{"formula": "Cu3Ni3Sn2", "sg": "Pm, No. 6", "xc": "r²SCAN", "cell volume [Å³]": 105.6, "number of atoms in the cell": 8, "volume per atom [Å³]": 13.19}
{"formula": "As5Ga8N3", "sg": "I4/mmm, No. 139", "xc": "PBEsol", "cell volume (32 atoms) [Å³]": 497.9, "volume per atom [Å³]": 15.56}
{"formula": "Bi4Ga4InP", "sg": "R3m, No. 160", "xc": "PET-OMat-S (machine-learned potential)", "cell volume (hexagonal axes) [Å³]": 972.7, "number of formula units Z": 3}
{"formula": "Fe2MgO6Pa", "sg": "R3, No. 146", "xc": "r2SCAN+U", "cell volume (hexagonal axes, Z = 3) [Å³]": 350.4, "volume per atom [Å³]": 11.68}
{"formula": "K2UO4", "sg": "I4/mmm", "xc": "HSE06", "cell volume [Å³]": 248.6, "number of formula units Z": 2, "volume per atom [Å³]": 17.76}
{"formula": "K2LiI2Br", "sg": "Immm", "xc": "PET-OMat-S (machine-learned potential)", "cell volume [Å³]": 454.4, "number of atoms in the cell": 12, "volume per atom [Å³]": 37.87}
{"formula": "CeGa2O6Pb", "sg": "R32, No. 155", "xc": "MACE-MPA-0 (machine-learned potential)", "cell volume (hexagonal axes, Z = 3) [Å³]": 363.1}
{"formula": "Al4As3BiO12", "sg": "R3m, No. 160", "xc": "MACE-MPA-0 (machine-learned potential)", "cell volume (hexagonal axes) [Å³]": 716.6, "number of formula units Z": 3}
{"formula": "N4NbTiZr2", "sg": "Pmm2, No. 25", "xc": "r²SCAN", "cell volume (8 atoms) [Å³]": 88.94}
{"formula": "CuPt-ordered In2AsSb", "sg": "R3m", "xc": "SevenNet-0 (machine-learned potential)", "cell volume (hexagonal axes, 12 atoms) [Å³]": 396.4}
{"formula": "BaCu2NSi2", "sg": "I4/mmm, No. 139", "xc": "MACE-MPA-0 (machine-learned potential)", "cell volume [Å³]": 205.1, "number of formula units Z": 2}
{"formula": "Ba2MnO6Tc", "sg": "Fm-3m, No. 225", "xc": "r2SCAN+U", "cell volume [Å³]": 542.8, "number of atoms in the cell": 40, "volume per atom [Å³]": 13.57}
{"formula": "Bi4Co3Lu3", "sg": "I-43d, No. 220", "xc": "PBE", "cell volume (Z = 4) [Å³]": 892.0}
{"formula": "O6PbSnTi2", "sg": "I4mm, No. 107", "xc": "PET-OMAD-S (machine-learned potential)", "cell volume [Å³]": 257.2, "number of formula units Z": 2}
{"formula": "CsCuO", "sg": "I4/mmm, No. 139", "xc": "r²SCAN", "cell volume [Å³]": 587.5, "number of formula units Z": 8}
{"formula": "VCo4Pt", "sg": "P6/mmm", "xc": "r²SCAN", "cell volume (Z = 1) [Å³]": 72.42}
{"formula": "Cl6InNpTl", "sg": "P4_2nm, No. 102", "xc": "r2SCAN+U", "cell volume (18 atoms) [Å³]": 658.1}
{"formula": "W2Ta2C3", "sg": "C2/m", "xc": "PET-OMat-S (machine-learned potential)", "cell volume (Z = 2) [Å³]": 167.4}
{"formula": "Bi4In2S9", "sg": "P-3c1, No. 165", "xc": "HSE06+D3", "cell volume (30 atoms) [Å³]": 738.6, "volume per atom [Å³]": 24.62}
{"formula": "Al2Ga2InSb5", "sg": "P1, No. 1", "xc": "PET-OMat-S (machine-learned potential)", "cell volume [Å³]": 626.3, "number of atoms in the cell": 20}
{"formula": "CdGe2O5", "sg": "C2/c", "xc": "PBEsol", "cell volume (32 atoms) [Å³]": 363.5}
{"formula": "GeS3Sn", "sg": "R-3, No. 148", "xc": "r2SCAN+rVV10", "remark": "doubtful: it relaxed to a cell whose proportions differ from the given one's by over 8%", "cell volume (hexagonal axes) [Å³]": 710.0, "number of formula units Z": 6}
{"formula": "AlBi4Cd4Ga3Te4", "sg": "R3m, No. 160", "xc": "r²SCAN", "cell volume (hexagonal axes, 48 atoms) [Å³]": 1612, "volume per atom [Å³]": 33.57}
{"formula": "MgCu4Sn", "sg": "F-43m", "xc": "PBE", "cell volume (24 atoms) [Å³]": 356.0}
{"formula": "Au2NiSn4", "sg": "C2/m, No. 12", "xc": "r2SCAN+rVV10", "cell volume [Å³]": 300.7, "number of formula units Z": 2}
{"formula": "PtRh2", "sg": "I4/mmm, No. 139", "xc": "r²SCAN", "cell volume (Z = 2) [Å³]": 85.47}
{"formula": "Ga4HfV2", "sg": "I4/mmm, No. 139", "xc": "r²SCAN", "cell volume (14 atoms) [Å³]": 211.2}
{"formula": "Cu2SbSn", "sg": "R3m, No. 160", "xc": "PBEsol", "cell volume (hexagonal axes, 12 atoms) [Å³]": 233.0, "volume per atom [Å³]": 19.41}
{"formula": "CdF4Zn", "sg": "I4_1/amd, No. 141", "xc": "r²SCAN", "cell volume [Å³]": 280.6, "number of atoms in the cell": 24, "volume per atom [Å³]": 11.69}
{"formula": "Cl4LiLu", "sg": "P2/c, No. 13", "xc": "r2SCAN+rVV10", "cell volume [Å³]": 278.2, "number of formula units Z": 2}
{"formula": "LiRh2NiC", "sg": "P4/mmm", "xc": "MS1", "cell volume [Å³]": 59.10, "number of formula units Z": 1, "volume per atom [Å³]": 11.82}
{"formula": "In2LaMg2", "sg": "I4/mmm, No. 139", "xc": "r²SCAN", "cell volume [Å³]": 266.5, "number of formula units Z": 2}